crystal & symmetry & theory & unit cell volume [Å³] & number of atoms in the cell \\
\hline
GeTa4C4Sn & P3m1 & DFT (r2SCAN) & 158.9 & 10 \\